According to r2SCAN, hetaerolite (ZnMn2O4) has a ρ_calc of 5.28 g/cm3, an E_compound − E_competing phases of -29 meV/atom and an energy of cohesion of 4.75 eV/atom. In experiments on it, the density is 5.18 g/cm³ (hetaerolite).

According to r2SCAN, Fe4Ni5Ge3 (P4/mmm, no. 123) has a ρ_calc of 8.72 g/cm3, an E_compound − E_competing phases of 39 meV/atom, an energy of cohesion of 4.61 eV/atom and a density of states at the Fermi level of 0.62 per eV per atom.

At the r2SCAN level, BaSrSiO4 (Cmc2_1, no. 36) shows a ρ_calc of 4.85 g/cm3 and an energy of cohesion of 6.02 eV/atom.

At the r2SCAN level, pyroxene-type BiGaO3 shows a ρ_calc of 7.80 g/cm3, an E_compound − E_competing phases of 16 meV/atom and an energy of cohesion of 4.41 eV/atom.

At the r2SCAN level, EuRhSi (I4_1md, no. 109) shows a ρ_calc of 7.48 g/cm3, an energy of cohesion of 4.90 eV/atom and a density of states at the Fermi level of 1.21 per eV per atom.

At the PBEsol level, Ba2Cu4Zr3S10 (C2/m, no. 12) shows a ρ_calc of 4.57 g/cm3.

At the r2SCAN level, Fe4Co5Ge3 (Imm2) shows a ρ_calc of 8.86 g/cm3, an E_compound − E_competing phases of 4 meV/atom, an energy of cohesion of 4.67 eV/atom and a density of states at the Fermi level of 0.18 per eV per atom.

At the r2SCAN level, LiMg2Au (F-43m, no. 216) shows a ρ_calc of 6.01 g/cm3, an E_compound − E_competing phases of 126 meV/atom, an energy of cohesion of 2.47 eV/atom and a density of states at the Fermi level of 0.30 per eV per atom.

At the PBE level, Sm2RhIn (Fm-3m, no. 225) shows a ρ_calc of 8.65 g/cm3, an E_compound − E_competing phases of 141 meV/atom and a density of states at the Fermi level of 0.58 per eV per atom.

At the r2SCAN level, NaNiCoO4 (P2/m, no. 10) shows a ρ_calc of 4.61 g/cm3 and an energy of cohesion of 4.48 eV/atom.

According to r2SCAN, Li4IrO5 (I4/m, no. 87) has a ρ_calc of 5.78 g/cm3, an E_compound − E_competing phases of 53 meV/atom and an energy of cohesion of 4.40 eV/atom.

According to r2SCAN, TaSb2 (C2/m, no. 12) has a ρ_calc of 10.33 g/cm3, an E_compound − E_competing phases of -55 meV/atom, an energy of cohesion of 4.53 eV/atom and a density of states at the Fermi level of 0.113 per eV per atom.

According to PBEsol, Ti2RhCu (P4mm, no. 99) has a ρ_calc of 7.677 g/cm3, a mean nearest-neighbour distance of 2.570 angstrom, a unit-cell edge length a of 3.112 angstrom, a length of lattice vector c of 5.857 angstrom and a ⟨d_NN⟩ (Rh site, 14-fold coordination) of 2.800 angstrom.

According to r2SCAN+rVV10, delafossite LaCuO2 has a ρ_calc of 5.43 g/cm3, an E_compound − E_competing phases of 56 meV/atom and an energy of cohesion of 6.02 eV/atom.

According to r2SCAN, Ruddlesden–Popper KLaTiO4 has a ρ_calc of 4.85 g/cm3, an E_compound − E_competing phases of -23 meV/atom and an energy of cohesion of 6.24 eV/atom.

According to PBE, Ti2CSb2 (P6_3/mmc, no. 194) has a ρ_calc of 5.70 g/cm3, an E_compound − E_competing phases of 8 meV/atom, an energy of cohesion of 5.32 eV/atom and a density of states at the Fermi level of 0.45 per eV per atom.

According to r2SCAN, Fe11Co3Ir2 (P4/mmm, no. 123) has a ρ_calc of 10.08 g/cm3, an E_compound − E_competing phases of 11 meV/atom, an energy of cohesion of 5.15 eV/atom and a density of states at the Fermi level of 0.39 per eV per atom.

At the r2SCAN level, Fe3V3AsSe3 (R3m, no. 160) shows a ρ_calc of 6.18 g/cm3, an E_compound − E_competing phases of 342 meV/atom, an energy of cohesion of 4.16 eV/atom and a density of states at the Fermi level of 0.37 per eV per atom.

According to PBEsol, InSiHSe4 (P2) has a ρ_calc of 4.51 g/cm3.

At the r2SCAN+rVV10 level, m-GaTe shows a ρ_calc of 5.38 g/cm3, an E_compound − E_competing phases of -87 meV/atom and an energy of cohesion of 3.18 eV/atom. Experimentally, GaTe (C2/m) has a density of 5.44 g/cm³ (monoclinic).

At the r2SCAN+rVV10 level, BaAl2 (Fd-3m, no. 227) shows a ρ_calc of 4.18 g/cm3, an E_compound − E_competing phases of 48 meV/atom, an energy of cohesion of 3.50 eV/atom and a density of states at the Fermi level of 0.52 per eV per atom.

At the PBE level, La5Pb3N (I4/mcm) shows a ρ_calc of 7.63 g/cm3, an E_compound − E_competing phases of -50 meV/atom, an energy of cohesion of 4.75 eV/atom and a density of states at the Fermi level of 0.30 per eV per atom.

According to r2SCAN, NaInSn2Sb4 (I-42m, no. 121) has a ρ_calc of 4.90 g/cm3, an E_compound − E_competing phases of 110 meV/atom and a density of states at the Fermi level of 0.02 per eV per atom.

At the r2SCAN level, CsAu3O4 (C2/m, no. 12) shows a ρ_calc of 7.27 g/cm3, an E_compound − E_competing phases of 36 meV/atom and an energy of cohesion of 3.26 eV/atom.

At the r2SCAN+U level, LiVO3 (C2/m, no. 12) shows a ρ_calc of 2.32 g/cm3 and an E_compound − E_competing phases of 22 meV/atom. When LiVO3 (C2/c) is measured, the density is 3.005 g/cm³ (single crystal, Archimedes).

At the r2SCAN level, ordered MoAs1.5P0.5 (Cm, no. 8) shows a ρ_calc of 7.59 g/cm3, an E_compound − E_competing phases of 40 meV/atom, an energy of cohesion of 4.21 eV/atom and a density of states at the Fermi level of 0.26 per eV per atom.

At the r2SCAN+rVV10 level, AgScSe2 (R-3m, no. 166) shows a ρ_calc of 5.95 g/cm3, an E_compound − E_competing phases of 38 meV/atom and an energy of cohesion of 4.44 eV/atom. In experiments on AgScSe2 (orthorhombic, AgErSe2 type, P212121), the density is 5.33 g/cm³ (X-ray density).

According to r2SCAN+rVV10, SnBr4 (P21/c) has a ρ_calc of 4.11 g/cm3 and an energy of cohesion of 2.62 eV/atom. As measured, SnBr4 (P21/c) has a density of 3.7 g/cm³ (298 K) and a cohesive energy of 2.28 eV per atom (heats of formation).

According to r2SCAN, Li2PdF5 (P-1) has a ρ_calc of 3.89 g/cm3, an E_compound − E_competing phases of 31 meV/atom and an energy of cohesion of 3.77 eV/atom.

At the r2SCAN+rVV10 level, InZrSe2 (R-3m, no. 166) shows a ρ_calc of 5.90 g/cm3, an E_compound − E_competing phases of 80 meV/atom, an energy of cohesion of 4.60 eV/atom and a density of states at the Fermi level of 0.53 per eV per atom.

According to PBE+U, MnTiO4 (I41md) has a ρ_calc of 4.53 g/cm3.

According to r2SCAN+U, TiVO4 (P21) has a ρ_calc of 4.76 g/cm3 and an E_compound − E_competing phases of 70 meV/atom.